DFT results

chalcostibite CuSbS2, temperature: 600, carriers: electrons, doping: 19 | r2SCAN's bands with HSE06's correction to the gap (with spin-orbit coupling) | calculated E_gap with SO coupling 1.61 eV; vs experimental value: CuSbS2 (Pnma): band gap = 1.5 eV (approximate)
BaMg28Cd2ZnO32 (space group No. 139) | HSE06 | calculated E_gap with SO coupling 4.51 eV | density 4.20 g/cm³ | energy above the lowest-energy combination of other phases 111 meV atom⁻¹
Sr6Bi2ON (space group No. 225) | r2SCAN+rVV10 | calculated E_gap with SO coupling 0.00 eV
Ta3Al (space group No. 223) | r2SCAN | calculated E_gap with SO coupling 0.00 eV; vs experimental value: Ta3Al (phase not stated): band gap = 0 eV (metallic, no gap)
Hg2SnI2 (space group No. 65) | r2SCAN+rVV10 | calculated E_gap with SO coupling 0.00 eV
Ga32As8P23N (space group No. 23) | r2SCANh | calculated E_gap with SO coupling 1.59 eV | density 4.52 g/cm³ | energy above the lowest-energy combination of other phases 29 meV atom⁻¹
CsBa2SnS4 (space group No. 63) | r2SCAN+rVV10 | calculated E_gap with SO coupling 0.00 eV